Simulation summary

DFT-r2SCAN gives Ca2PtZn3 in P63/mmc a hyperbolic bandwidth of 0.00 eV and a mean ε2 over 800–2500 nm (interband only, no Drude term) of 38.

DFT-r2SCAN predicts that Ca2ZnAl2 in C2/m has a hyperbolic bandwidth of 0.00 eV and a mean ε2 over 800–2500 nm (interband only, no Drude term) of 31.

DFT-r2SCAN gives monoclinic La4RhPt in P2_1/m a hyperbolic bandwidth of 0.00 eV and a mean ε2 over 800–2500 nm (interband only, no Drude term) of 44.

DFT-r2SCAN predicts that Ba2PtIn2 in C2/m has a hyperbolic bandwidth of 0.00 eV and a mean ε2 over 800–2500 nm (interband only, no Drude term) of 26.

DFT-r2SCAN predicts that rhombohedral Ga2Al3 in R-3m has a hyperbolic bandwidth of 0.00 eV and a mean ε2 over 800–2500 nm (interband only, no Drude term) of 68.

DFT-r2SCAN predicts that orthorhombic Y2AuAl in Amm2 has a hyperbolic bandwidth of 0.07 eV and a mean ε2 over 800–2500 nm (interband only, no Drude term) of 36.

DFT-r2SCAN gives hexagonal BaPt2Cu3 in P6/mmm a hyperbolic bandwidth of 0.00 eV and a mean ε2 over 800–2500 nm (interband only, no Drude term) of 27.

DFT-r2SCAN predicts that monoclinic Ru5Rh in Cm has a hyperbolic bandwidth of 0.00 eV and a mean ε2 over 800–2500 nm (interband only, no Drude term) of 56.